Ca5Ge2HI [I4/mcm, No. 140]
functional: r²SCAN
density: 3.20 g/cm^3
energy relative to competing phases: 71 meV per atom
E_coh: 3.26 eV atom⁻¹

CuCoScF7 [P1, No. 1]
functional: r2SCAN+U
density: 4.08 g/cm^3
energy relative to competing phases: 22 meV per atom

NiZrF7 [P21, No. 4]
functional: r2SCAN+U+rVV10
density: 4.33 g/cm^3
energy relative to competing phases: 49 meV per atom

Nd4ZnS3 [I4/mmm, No. 139]
functional: r²SCAN
density: 6.20 g/cm^3
energy relative to competing phases: -2 meV per atom
total density of states (TDOS) at EF: 0.34 per eV per atom

Gd3MoO7 [P212121, No. 19]
functional: r2SCAN+U
density: 7.63 g/cm^3

Zr5P10O28F14 [C2/m, No. 12]
functional: r2SCAN+rVV10
density: 3.19 g/cm^3
energy relative to competing phases: 6 meV per atom
E_coh: 5.76 eV atom⁻¹

SrBiCrTcO6 [R3]
functional: r²SCAN
density: 7.41 g/cm^3
energy relative to competing phases: 27 meV per atom
E_coh: 5.20 eV atom⁻¹

amorphous Ge16Se62Te22
functional: r2SCAN+rVV10
remark: a learned potential made the glass
density: 4.62 g/cm^3

Ca2La2O5 [Cmcm, No. 63]
functional: r²SCAN
density: 5.14 g/cm^3
energy relative to competing phases: 85 meV per atom
E_coh: 6.31 eV atom⁻¹

LiCu2VSe2S2 [P2, No. 3]
functional: HSE
density: 3.625 g/cm^3
mean nearest-neighbour (NN) spacing: 2.266 Å
lattice parameter along the a axis: 5.524 Å
unit-cell edge length b: 5.526 Å
c-axis lattice parameter: 6.116 Å
β angle of the conventional unit cell: 92.78 deg

amorphous In54Zn39Ga7 oxide
functional: r2SCAN+rVV10
remark: a learned potential made the glass
density: 6.347 g/cm^3
Young's modulus (Y): 100.466 GPa
avg. CN of cations: 4.961
mean bond length ⟨d⟩: 2.085 Å
per-atom formation energy: -1.705 eV atom⁻¹

Ba2PdAu3Ge4 [P-4m2, No. 115]
functional: r²SCAN
density: 9.37 g/cm^3

In2TeSe2 [Cc, No. 9]
functional: r2SCAN+rVV10
density: 5.51 g/cm^3
energy relative to competing phases: 11 meV per atom
E_coh: 3.22 eV atom⁻¹

NaSi4As5 [P21/m, No. 11]
functional: r2SCAN+rVV10
density: 3.54 g/cm^3
energy relative to competing phases: 74 meV per atom
E_coh: 3.71 eV atom⁻¹

Zr3MoN6 [Ibca, No. 73]
functional: r²SCAN
density: 6.03 g/cm^3
energy relative to competing phases: 76 meV per atom
E_coh: 6.46 eV atom⁻¹

CaMgCo2N2 [P-4m2, No. 115]
functional: r²SCAN
density: 4.32 g/cm^3
E_coh: 4.35 eV atom⁻¹
total density of states (TDOS) at EF: 0.022 per eV per atom